Simulation summary

crystal, symmetry, method, result
trigonal Li2ClBr, #156, DFT-PBEsol, cell volume (4 atoms) 89.09 Å³; volume per atom 22.27 Å³
tetragonal CoIrSi4, #123, DFT-PBE, cell volume V 84.99 Å³; number of atoms in the cell 6
tetragonal CaCdZnSi2, #119, DFT-r2SCAN, unit cell volume 197.8 Å³; number of formula units Z 2
tetragonal ZnPd2In, #123, SevenNet-0 (machine-learned potential), volume of the unit cell 65.24 Å³; number of atoms in the cell 4; volume per atom 16.31 Å³
monoclinic HfIn2Pt2, #12, HSEsol, cell volume (10 atoms) 196.2 Å³; volume per atom 19.62 Å³
rhombohedral WSi2N4, #160, DFT-r2SCAN, cell volume (hexagonal axes) 222.2 Å³; number of formula units Z 3
wurtzite CuI, #186, PW91, unit cell volume (Z = 2) 113.0 Å³
orthorhombic Y2Rh3Sn5, #72, DFT-r2SCAN, cell volume V (40 atoms) 866.0 Å³
RuCu3Si3, P1, DFT-r2SCAN, conventional cell volume (Z = 11) 987.9 Å³
orthorhombic InOF, #70, DFT-PBE, unit-cell volume 624.7 Å³; number of atoms in the cell 48; volume per atom 13.01 Å³
orthorhombic Hf2ICl5, #38, r²SCAN+rVV10, cell volume 458.1 Å³; number of formula units Z 2; volume per atom 28.63 Å³
rhombohedral Sc2RuFeO6, #146, CHGNet 0.3.0 (machine-learned potential), unit cell volume (hexagonal axes) 341.6 Å³; number of formula units Z 3
monoclinic ZnSnHg4S2Se4, #8, DFT-r2SCAN, cell volume V 663.0 Å³; number of formula units Z 2
orthorhombic Sc2CrTeO8, #65, DFT-r2SCAN, volume of the conventional unit cell 270.2 Å³; number of atoms in the cell 24; volume per atom 11.26 Å³
orthorhombic Ba4Ag3Sn, #25, DFT-r2SCAN, unit cell volume (Z = 1) 299.8 Å³
W7Ta, P-4m2, GFN1-xTB (tight binding), unit cell volume 138.3 Å³; number of formula units Z 1; volume per atom 17.29 Å³
tetragonal Mg2HfRh4In, #123, LAK, unit cell volume 130.8 Å³; number of formula units Z 1
GaAlAs2, Ima2, DFT-PBE, cell volume V 761.1 Å³; number of formula units Z 8
trigonal RuRhCoAl, #156, PET-OMat-S (machine-learned potential), cell volume V (4 atoms) 53.61 Å³
wurtsalt ZnZrN2, P3m1, BLYP, cell volume (4 atoms) 51.93 Å³
alpha-cristobalite SiO2, #92, DFT-r2SCAN, unit cell volume (12 atoms) 172.1 Å³
KYTi2O6, P4/mmm, DFT-r2SCAN, unit cell volume 115.7 Å³; number of formula units Z 1; volume per atom 11.57 Å³
hexagonal LaNiAl, #189, DFT-PBE, cell volume (9 atoms) 182.6 Å³
tetragonal NaKCl2, #123, DFT-PBE, unit-cell volume (4 atoms) 113.3 Å³; volume per atom 28.33 Å³